DFT results

monoclinic Ca2NiPaO6 in #12; r²SCAN+U; Ni–O nearest-neighbor distance: 1.89 Å; Pa–O nearest-neighbor distance: 2.09 Å; Ca–O nearest-neighbor distance: 2.34 Å
CaSc6Se8 in Fm-3m; DFT (r2SCAN); Sc–Se nearest-neighbor distance: 2.74 Å; Ca–Se nearest-neighbor distance: 2.84 Å
rhombohedral Tl2TiTeO6 in #146; r²SCAN+rVV10; Te–O nearest-neighbor distance: 1.93 Å; Ti–O nearest-neighbor distance: 1.97 Å; Tl–O nearest-neighbor distance: 2.53 Å
monoclinic Cu2Br3F in #12; r²SCAN+U+rVV10; Cu–F nearest-neighbor distance: 2.04 Å; Cu–Br nearest-neighbor distance: 2.39 Å